DFT results

LaIr2Sn2 (I4/mmm) was studied in rev-vdW-DF2, where its atomic volume equals 22.7 Å³ per atom.

Ir2 Pt1 (P-3m1, No. 164) was studied in OFR2, where its atomic volume equals 14.5 Å³ per atom.